Calculated properties

crystal & method & excess of the RPA's formation energy over the functional's [eV per atom] \\
\hline
chalcopyrite CuGaTe2 & derived from VASP (r2SCAN) and from the RPA on formation and cohesion (on r2SCAN's orbitals) & -0.043 \\